## FeNiRh2 in I4/mmm
r²SCAN results
nearest neighbours (Fe–Rh): 2.58 Å
nearest neighbours (Ni–Rh): 2.58 Å

## Ni3AlSn in Pnma
r²SCAN results
density: 7.81 g/cm³
energy above competing phases: 70 meV/atom
cohesive energy: 4.49 eV/atom
states at Fermi level: 0.50 per eV per atom

## Ba2Pd4AgBi3 in P-4m2
r2SCAN+rVV10 results
states at the Fermi level: 0.48 per eV per atom

## chromium(III) sulphate (Cr2(SO4)3) in R-3
r²SCAN results
formation energy: -1.71 eV/atom
expt.: formation enthalpy = -2950 kJ/mol (hexagonal, 298 K)

## SrCrZr2N4 in Cmcm
r²SCAN results
nearest neighbours (Cr–N): 1.86 Å
nearest neighbours (Zr–N): 2.12 Å
nearest neighbours (Sr–N): 2.63 Å

## Ba3Al5(0001) surface in P63/mmc
r²SCAN results
work function: 2.35 eV

## MgCdZn2Te4 in I-4
DFT-LDA results
formation energy: -0.50 eV/atom

## InNbO4(010) with a BeO(0001)A overlayer
r2SCAN+rVV10 results
work of separation: 2.18 J/m²
shortest distance across: 1.57 Å
interface dipole: -0.50 eV

## tristrontium silicate (Sr3SiO5) in P4/ncc
HSE results
computed band gap: 5.56 eV

## wurtzite indium(III) phosphide, Zr atom occupying an In lattice site
r2SCAN+rVV10 with HSE06 band edges results
remark: further charges may be stable
transition level above valence band (+1/0): 1.35 eV
transition level below conduction band (+1/0): 0.13 eV

## C15H11Cl2N3O2S in P-1
r2SCAN+rVV10 results
electron mass (at 23° from a): 5.8 m_e
electron mass (at 21° from the normal to the ab plane): 16 m_e
electron mass (at 4° from b): 50 m_e

## Sr3Pd2P4 in C2/m
r²SCAN results
plasma energy: 3.2 eV
root mean square Fermi speed: 0.49 ×10⁶ m/s
states of both spins at Fermi level: 0.36 per eV per atom
electron phonon coupling lambda: 0.68
transport electron phonon coupling: 0.89
phonon energy below which half of the transport coupling lies: 15 meV

## MoCrB in Pnma
r²SCAN results
bulk modulus: 312 GPa

## brannerite-type magnesium metavanadate in C2/m, O vacancy, site 4i at 0.35 0 0.89
r2SCAN with HSE06 band edges results
remark: further charges may be stable
transition level above valence band (+2/+1): 2.44 eV
transition level below conduction band (+2/+1): 1.72 eV

## Nb4FeGe3 in I4/mcm
r²SCAN results
nearest neighbours (Fe–Fe): 2.49 Å
nearest neighbours (Ge–Ge): 2.49 Å
nearest neighbours (Fe–Ge): 2.54 Å
nearest neighbours (Nb–Ge): 2.68 Å

## Sc3Te4 in I4/mmm
r²SCAN results
net magnetic moment: 0.00 μB/atom

## Sr2Ni3Ge5 in Ibam
r²SCAN results
resistivity times mean free path along worst axis: 23.9 ×10⁻¹⁶ Ω m²

## KCuVCl6 in C2
r2SCAN+U+rVV10 results
site moments (Cu): -0.58 μB
site moments (V): 1.71 μB

## Y4C7 in P21/c
HSE06+SOC results
undoped Seebeck coefficient (300 K): -140 μV/K
undoped Seebeck coefficient (600 K): -72 μV/K
undoped Seebeck coefficient (900 K): -60 μV/K

## Hg2GeI6 in P-3m1
r2SCAN+D4 results
formation energy: -0.30 eV/atom

## Li2MnVF6 in R3
r2SCAN+U results
net magnetic moment: 0.20 μB/atom

## Rb2SrCaAs2 in P-4m2
r2SCAN+rVV10 shifted to the HSE06 gap results
refractive index at long wavelengths: 2.37
electronic permittivity: 5.60
refractive index at 589 nm: 2.75
birefringence at long wavelengths: 0.029
birefringence at 589 nm: 0.031
onset of direct absorption at 1 per μm: 2.25 eV

## Tl2MgTe2 in R-3m
HSE results
computed band gap: 0.00 eV

## Mg2ZnAl2 in P4/mbm
r²SCAN results
permittivity at 633 nm (ε1): -29
permittivity at 633 nm (ε2): 37